First-principles data

Q: What does r²SCAN give for DyTiGe [P4/nmm]?
A: The energy above hull is 0.0 meV/atom, the states at Fermi level is 0.37 per eV per atom, the unenhanced Sommerfeld coefficient is 2.64 mJ/(mol K²), the density is 7.49 g/cm³ and the net moment without 4f moments is 0.48 μB per formula unit.

Task: estimate the r²SCAN result for orthorhombic TiTaN [Pnma, #62].
Answer: energy above hull 55 meV/atom, cohesive energy 7.06 eV/atom, states at Fermi level 0.28 per eV per atom, unenhanced Sommerfeld coefficient 1.95 mJ/(mol K²), density 10.53 g/cm³ and formation energy with spin-orbit coupling -1.253 eV/atom

Task: estimate the r2SCAN+rVV10 result for KEuAg2Te4 [P4mm].
Answer: energy above hull 0.0 meV/atom, cohesive energy 3.29 eV/atom, states at Fermi level 0.58 per eV per atom, unenhanced Sommerfeld coefficient 10.88 mJ/(mol K²), density 6.61 g/cm³ and formation energy with spin-orbit coupling -0.833 eV/atom

Q: What does r²SCAN give for tetragonal SrCuGaGe2 [I-4m2, #119]?
A: The energy above hull is 48 meV/atom, the cohesive energy is 3.63 eV/atom, the states at Fermi level is 0.18 per eV per atom, the unenhanced Sommerfeld coefficient is 2.10 mJ/(mol K²) and the density is 6.15 g/cm³.

Q: What does r²SCAN give for Sc6C2AsS3 [C2/m]?
A: The energy above hull is 40 meV/atom, the cohesive energy is 5.89 eV/atom, the states at Fermi level is 0.19 per eV per atom, the unenhanced Sommerfeld coefficient is 5.3 mJ/(mol K²) and the density is 3.87 g/cm³.

Q: What does r²SCAN give for cubic Co2AuTe4 [Fd-3m, #227]?
A: The energy above hull is 0.0 meV/atom, the cohesive energy is 3.29 eV/atom, the states at Fermi level is 0.32 per eV per atom, the unenhanced Sommerfeld coefficient is 5.25 mJ/(mol K²), the density is 8.44 g/cm³ and the formation energy with spin-orbit coupling is -0.150 eV/atom.

Q: What does r²SCAN give for monoclinic V3Mo3Fe [P21/m, #11]?
A: The energy above hull is 102 meV/atom, the cohesive energy is 5.11 eV/atom, the states at Fermi level is 0.82 per eV per atom, the unenhanced Sommerfeld coefficient is 13.58 mJ/(mol K²) and the density is 8.37 g/cm³.

Task: estimate the r2SCAN+rVV10 result for tetragonal CaInP [P4/nmm, #129].
Answer: energy above hull 46 meV/atom, cohesive energy 3.68 eV/atom, states at Fermi level 0.25 per eV per atom, unenhanced Sommerfeld coefficient 1.74 mJ/(mol K²) and density 4.05 g/cm³

Task: estimate the r²SCAN result for tetragonal Sr4Pt4Si [P42/n, #86].
Answer: energy above hull 64 meV/atom, cohesive energy 4.74 eV/atom, states at Fermi level 0.42 per eV per atom, unenhanced Sommerfeld coefficient 8.82 mJ/(mol K²), density 8.23 g/cm³ and formation energy with spin-orbit coupling -0.863 eV/atom

Q: What does r²SCAN give for UPtGe [Imm2]?
A: The energy above hull is 0.0 meV/atom, the cohesive energy is 5.88 eV/atom, the states at Fermi level is 0.47 per eV per atom, the unenhanced Sommerfeld coefficient is 3.33 mJ/(mol K²), the density is 13.96 g/cm³ and the formation energy with spin-orbit coupling is -0.868 eV/atom.

Task: estimate the r²SCAN result for orthorhombic MgPd2Au5 [Pbam, #55].
Answer: energy above hull 0.0 meV/atom, cohesive energy 3.70 eV/atom, states at Fermi level 0.22 per eV per atom, unenhanced Sommerfeld coefficient 4.24 mJ/(mol K²), density 15.21 g/cm³ and formation energy with spin-orbit coupling -0.322 eV/atom

Task: estimate the r²SCAN result for hexagonal Gd5Ge3O [P63/mcm, #193].
Answer: energy above hull 0.0 meV/atom, cohesive energy 5.27 eV/atom, states at Fermi level 0.28 per eV per atom, unenhanced Sommerfeld coefficient 5.94 mJ/(mol K²) and density 8.45 g/cm³

Task: estimate the r2SCAN+U result for tetragonal BaSrNiO4 [I4mm, #107].
Answer: energy above hull 96 meV/atom, states at Fermi level 0.59 per eV per atom, unenhanced Sommerfeld coefficient 9.66 mJ/(mol K²) and density 5.94 g/cm³

In the lab, BaFeO3 (perovskite type) shows a density of 6.303 g/cm³ (X-ray cell volume).
Task: estimate the r2SCAN+U result for cubic BaFeO3.
Answer: energy above hull 48 meV/atom, states at Fermi level 0.17 per eV per atom, unenhanced Sommerfeld coefficient 2.05 mJ/(mol K²) and density 6.44 g/cm³

Task: estimate the r2SCAN+U result for Sr2FeSnO6 [P4/mmm].
Answer: energy above hull 42 meV/atom, states at Fermi level 0.07 per eV per atom, unenhanced Sommerfeld coefficient 1.6 mJ/(mol K²), density 5.94 g/cm³ and formation energy with spin-orbit coupling -2.359 eV/atom

Task: estimate the r²SCAN result for rhombohedral Sc2Co3Pt [R-3m, #166].
Answer: energy above hull 8 meV/atom, cohesive energy 5.22 eV/atom, states at Fermi level 0.45 per eV per atom, unenhanced Sommerfeld coefficient 6.36 mJ/(mol K²), density 8.69 g/cm³ and formation energy with spin-orbit coupling -0.568 eV/atom